Calculated properties

CdGeP2 chalcopyrite | r2SCAN | ΔE_f -0.17 eV per atom; vs expt.: formation enthalpy -97.2 kJ/mol
triclinic Cd3ZnHg2S2Se4 (P1) | r2SCAN | ΔE_f -0.61 eV per atom
2H-GaAs | HSE06 (remark: doubtful: it includes the strain energy of another functional's geometry) | ΔE_f -0.45 eV per atom; vs expt.: GaAs (F-43m): formation enthalpy -71 kJ/mol (298 K)
TiRu2Al2 (I4/mmm) | r2SCAN | ΔE_f -0.83 eV per atom
monoclinic In2Hf5 (C2/m) | r2SCAN | ΔE_f -0.15 eV per atom
SrCuSb2 (P4/nmm) | r2SCAN+rVV10 | ΔE_f -0.60 eV per atom
monoclinic Al2Pd8Ta (C2/m) | r2SCAN | ΔE_f -0.60 eV per atom
orthorhombic VPtSe5 (Cmcm) | r2SCAN+rVV10 | ΔE_f -0.46 eV per atom
tetragonal Ni2ScYB2C2 (P4mm) | r2SCAN | ΔE_f -0.59 eV per atom
UOCl4 (I4/m) | r2SCAN+rVV10 | ΔE_f -2.11 eV per atom
monoclinic FeMgK2Cl6 (C2/m) | r2SCAN+U | ΔE_f -1.91 eV per atom
orthorhombic AlLa3Ge (Fmmm) | r2SCAN | ΔE_f -0.60 eV per atom
W2IrNi (Pmm2) | PBEsol | ΔE_f -0.14 eV per atom
monoclinic AlCaF5 (P21/c) | r2SCAN | ΔE_f -4.02 eV per atom
rhombohedral Zn3CdO4 (R-3m) | PBEsol | ΔE_f -1.28 eV per atom
cubic CuRbCs2F6 (Fm-3m) | r2SCAN | ΔE_f -2.58 eV per atom
tetragonal NiCo3Fe4 (I4/mmm) | MACE-MPA-0 (machine-learned potential) | ΔE_f -0.02 eV per atom
monoclinic Al5Mo3Ti2 (C2/m) | r2SCAN | ΔE_f -0.34 eV per atom
SnBi4Se7 (P-3m1) | rVV10 | ΔE_f -0.40 eV per atom
CeAl2 (Fd-3m) | r2SCAN+rVV10 | ΔE_f -0.50 eV per atom; vs expt.: formation enthalpy -175.73 kJ/mol (298 K)
triclinic Fe3MnBi4O12 (P1) | r2SCAN+rVV10 | ΔE_f -1.58 eV per atom
tetragonal Sn2Hf2Y2N (I4/mmm) | r2SCAN | ΔE_f -1.06 eV per atom
YZn3N3 (P63/mmc) | r2SCAN | ΔE_f -0.62 eV per atom
orthorhombic NbI2F2 (Immm) | r2SCAN+rVV10 | ΔE_f -1.94 eV per atom